{"formula": "YPtSiGe", "sg": "C2/m", "case": "superlattice period 2 + 2", "xc": "r2SCAN meta-GGA", "mean Si–neighbor distance (3 nearest neighbors) [Å]": 2.408, "mean Ge–neighbor distance (3 nearest neighbors) [Å]": 2.471}